Computed values

When amorphous Si27Te37Se36 is calculated with r2SCAN with HSE06's shift (remark: a learned potential made the glass; this method failed a lab check: Tauc gap, between like materials), the calculated Tauc-plot optical bandgap is 1.28 eV.